Q: What does r2SCAN+rVV10 give for amorphous Hf0.54Al0.46O0.812N0.638 (remark: a learned potential made the glass; this method failed its lab check; its conductivities tend to be low)?
A: The kAF (T = 300 K) is 0.804 W/mK and the thermal diffusivity (300 K) is 0.332 mm²/s.

Q: What does r²SCAN give for L10 AuPd(110) surface (space group No. 123)?
A: The work function is 5.3 eV.

Q: What does r2SCAN+rVV10 with HSE06 band edges give for a rhombohedral Al2O3(0001)/cubic GeTe(111) junction?
A: The band offset VBM(Al2O3) − VBM(GeTe) is -3.64 eV and the band offset CBM(Al2O3) − CBM(GeTe) is 4.27 eV.

Task: estimate the HSE06+SOC result for electrons in NbIrS4 (space group Pmn21).
Answer: 600 K Seebeck coefficient when doped to 1e+18 carriers per cubic centimeter -683 μV K⁻¹, 600 K Seebeck coefficient when doped to 1e+19 carriers per cubic centimeter -493 μV K⁻¹, 600 K Seebeck coefficient when doped to 1e+20 carriers per cubic centimeter -295 μV K⁻¹ and 600 K Seebeck coefficient when doped to 1e+21 carriers per cubic centimeter -106 μV K⁻¹

In the lab, WB2 (hexagonal) shows a density of 12.75 g/cm³.
Q: What does r²SCAN give for WB2 (space group Pnma)?
A: The ρ is 12.20 g/cm^3, the energy above the convex hull of competing phases is 188 meV/atom, the cohesive energy (E_coh) is 6.96 eV/atom and the DOS at the Fermi level is 0.14 per eV per atom.

Task: estimate the r2SCAN+U+rVV10 result for Rb2Cu3NpF12 (space group C2).
Answer: distance to the convex hull 68 meV/atom, ρ 4.95 g/cm^3 and energy of formation including the spin-orbit interaction -2.707 eV/atom

Task: estimate the HSE result for HgCd3STe3 (space group R3m).
Answer: calculated band gap 0.6 eV

Task: estimate the r2SCAN+rVV10 result for BeBa5B2N6 (space group No. 139).
Answer: G 35 GPa and Young's modulus 91 GPa

Q: What does r²SCAN give for NiO2Cl (space group No. 2)?
A: The site-averaged Ni spin moment (incl. induced contributions) is 1 Bohr magnetons.

Q: What does r²SCAN give for VCo2Ni5 (space group Fmm2)?
A: The unsigned quadrupole coupling constant (QCC) of Co is 12.4 MHz and the highest NQR transition frequency for Co is 2.38 MHz.

Q: What does r²SCAN give for SnAg4Mg (space group No. 65)?
A: The bare Drude plasma energy is 7.17 eV, the minimum principal-axis bare plasma energy ħω_p,min is 7.03 eV, the energy of the lowest plasmon mode is 9.27 eV, the Q_LSP (−ε′/ε″) at 633 nm is 0.64, the solar absorptivity of the opaque material is 27 % and the light transmittance τv of a 10 nm layer is 23 %.

Task: estimate the r²SCAN result for In2RhLa(001) surface (space group No. 63) (In-terminated, with LaRh beneath).
Answer: displacement of surface indium atoms away from the middle of the slab -0.13 Å